1. Cs2ScInBr6 (Fm-3m): r²SCAN+rVV10 net magnetic moment 0.00 μB/formula unit
2. HfPuBr$_{6}$ (No. 12): r²SCAN+rVV10 magnetic moment per formula unit 0.00 μB
3. AlCrSr$_{3}$O$_{6}$ (No. 167): r2SCAN net moment 0.00 μB per formula unit
4. AcAsS (No. 99): r2SCAN net moment 0.00 μB per formula unit
5. IrPd4In5 (Cmmm): r2SCAN net moment per formula unit 0.00 μB
6. Rh$_{2}$MnTa (No. 123): PBEsol+SOC (remark: another spin order may be lower) net moment per formula unit 2.18 μB
7. Sc$_{5}$Se$_{4}$S (No. 166): r2SCAN net moment per formula unit 0.00 μB
8. PdGeSb$_{2}$S$_{6}$ (No. 12): r²SCAN+rVV10 net moment per formula unit 0.00 μB
9. Rh$_{3}$B$_{2}$Bi (No. 187): r²SCAN+rVV10 magnetic moment per formula unit 0.00 μB
10. Zn4MnSe4S (Imm2): r2SCAN net moment per formula unit 0.00 μB
11. ZrFe$_{2}$PbO$_{6}$ (No. 155): r2SCAN (remark: another spin order may be lower) magnetic moment per formula unit 10.0 μB
12. MnWO4 (P2/c, no. 13): PBEsol (remark: in its own antiferromagnetic order) magnetic moment 0.00 μB per formula unit
13. WCs$_{6}$As$_{4}$ (No. 215): r2SCAN total magnetic moment 0.00 μB/formula unit
14. CuYOS (No. 166): r2SCAN net moment per formula unit 0.00 μB
15. Ti$_{8}$Ge$_{15}$WO$_{48}$ (No. 1): HSE06 net magnetic moment 2.00 μB per formula unit
16. V$_{2}$Sc$_{2}$O$_{7}$ (No. 227): r2SCAN magnetic moment per formula unit 2.00 μB
17. FePdCo$_{4}$ (No. 25): LDA (remark: another spin order may be lower) total magnetic moment per formula unit 9.27 μB
18. spinel Cr$_{2}$CdS$_{4}$ (No. 227): HSE06+D3 (remark: D3 may have made this false) net magnetic moment 6.00 μB per formula unit
19. TiDySi (No. 129): PBE total spin moment per formula unit 4.69 μB
20. CrTe (No. 216): r2SCAN net moment 4.0 μB per formula unit
21. BiPdSb (No. 139): LDA total spin moment 0.00 μB per formula unit
22. AlLu$_{3}$N$_{2}$ (No. 194): r2SCAN net moment per formula unit 0.00 μB
23. Nb$_{2}$Ge (No. 189): r2SCAN (remark: the magnetic order is undecided) net magnetic moment 0.10 μB/formula unit
24. Ni$_{2}$SrO$_{6}$ (No. 162): PBEsol (remark: another spin order may be lower) total spin moment per formula unit 1.99 μB